DFT results

According to r2SCAN+rVV10 with HSE06 band edges, Ni on Pa's site in RbPaS3 (Pm-3m) has a zero phonon line (electron capture at charge -2) of 1.96 eV, a relaxation energy (electron capture at charge -2) of 0.29 eV, an emission peak if radiative (electron capture at charge -2) of 1.67 eV and an emission width at 300 K (electron capture at charge -2) of 0.29 eV. According to r2SCAN with HSE06 band edges, antisite W on the Sn sublattice in Cu6SnWS8 (No. 216) (remark: further charges may be stable) has a zero phonon line (hole capture at charge 0) of 0.99 eV, a relaxation energy (hole capture at charge 0) of 0.08 eV, an emission peak if radiative (hole capture at charge 0) of 0.91 eV and an emission width at 300 K (hole capture at charge 0) of 0.15 eV. At the r2SCAN with HSE06 band edges level, a Ga-on-Ti substitution in Ti(SeO3)2 (No. 14) shows a zero phonon line (electron capture at charge 0) of 3.13 eV, a relaxation energy (electron capture at charge 0) of 1.35 eV, a mean phonon energy (electron capture at charge 0) of 55 meV, a lower bound on the Huang Rhys factor (electron capture at charge 0) of 24.8, a classical barrier to nonradiative capture (electron capture at charge 0) of 0.59 eV and an emission peak if radiative (electron capture at charge 0) of 1.78 eV. According to r2SCAN with HSE06 band edges, a Fe-on-Ga substitution in Ga2GeSe (No. 122) (remark: further charges may be stable) has a zero phonon line (hole capture at charge -1) of 0.72 eV, a relaxation energy (hole capture at charge -1) of 0.09 eV, an emission peak if radiative (hole capture at charge -1) of 0.64 eV and an emission width at 300 K (hole capture at charge -1) of 0.16 eV. At the r2SCAN with HSE06 band edges level, F on O's site in ZrW2O8 (P213) (site 4a at 0.48 0.48 0.48) shows a zero phonon line (hole capture at charge 0) of 4.06 eV, a relaxation energy (hole capture at charge 0) of 0.74 eV, a mean phonon energy (hole capture at charge 0) of 103 meV, a lower bound on the Huang Rhys factor (hole capture at charge 0) of 7.2, a classical barrier to nonradiative capture (hole capture at charge 0) of 3.72 eV and an emission peak if radiative (hole capture at charge 0) of 3.32 eV. According to r2SCAN with HSE06 band edges, a Li-on-Ca substitution in ordered Sr0.5Ca0.5O (No. 141) has a zero phonon line (electron capture at charge 0) of 4.15 eV, a relaxation energy (electron capture at charge 0) of 0.86 eV, a mean phonon energy (electron capture at charge 0) of 45 meV, a lower bound on the Huang Rhys factor (electron capture at charge 0) of 19.0, a classical barrier to nonradiative capture (electron capture at charge 0) of 3.15 eV and an emission peak if radiative (electron capture at charge 0) of 3.29 eV. According to r2SCAN with HSE06 band edges, antisite O on the Br sublattice in Pb2(BO3)Br (No. 150) has a zero phonon line (electron capture at charge 0) of 2.98 eV, a relaxation energy (electron capture at charge 0) of 0.96 eV, an emission peak if radiative (electron capture at charge 0) of 2.02 eV and an emission width at 300 K (electron capture at charge 0) of 0.57 eV. According to HSE06, a Zr-on-La substitution in bixbyite La2O3 (on the 8a site, fractional coordinates 0, 0, 0) has a zero phonon line (hole capture at charge 0) of 4.49 eV, a relaxation energy (hole capture at charge 0) of 0.94 eV, a mean phonon energy (hole capture at charge 0) of 46 meV, a lower bound on the Huang Rhys factor (hole capture at charge 0) of 20.4, a classical barrier to nonradiative capture (hole capture at charge 0) of 3.36 eV and an emission peak if radiative (hole capture at charge 0) of 3.55 eV. At the r2SCAN with HSE06 band edges level, a N-on-O substitution in delafossite AgAlO2 (No. 166) shows a zero phonon line (electron capture at charge 0) of 1.62 eV, a relaxation energy (electron capture at charge 0) of 0.18 eV, an emission peak if radiative (electron capture at charge 0) of 1.44 eV and an emission width at 300 K (electron capture at charge 0) of 0.23 eV. At the r2SCAN with HSE06 band edges level, Zn vacancy in Zn2WO4 (C2/c) shows a zero phonon line (hole capture at charge -1) of 0.95 eV, a relaxation energy (hole capture at charge -1) of 0.22 eV, an emission peak if radiative (hole capture at charge -1) of 0.73 eV and an emission width at 300 K (hole capture at charge -1) of 0.25 eV. According to r2SCAN with HSE06 band edges, an O monovacancy in Ba2InO3F (No. 129) (4f position, fractional coordinates 0.75, 0.25, 0.26) (remark: further charges may be stable) has a zero phonon line (hole capture at charge +1) of 1.85 eV, a relaxation energy (hole capture at charge +1) of 1.04 eV, a mean phonon energy (hole capture at charge +1) of 42 meV, a lower bound on the Huang Rhys factor (hole capture at charge +1) of 24.5, a classical barrier to nonradiative capture (hole capture at charge +1) of 0.16 eV and an emission peak if radiative (hole capture at charge +1) of 0.81 eV. According to r2SCAN+rVV10 with HSE06 band edges, a Cl monovacancy in Mg(NH3)2Cl2 (No. 12) (remark: The perfect crystal gains by a distortion that a defect or a carrier set off in another calculation, so it is probably unstable at 0 K, and these numbers are for the undistorted form) has a zero phonon line (hole capture at charge 0) of 4.69 eV, a relaxation energy (hole capture at charge 0) of 1.12 eV, a mean phonon energy (hole capture at charge 0) of 63 meV, a lower bound on the Huang Rhys factor (hole capture at charge 0) of 17.8, a classical barrier to nonradiative capture (hole capture at charge 0) of 2.83 eV and an emission peak if radiative (hole capture at charge 0) of 3.57 eV.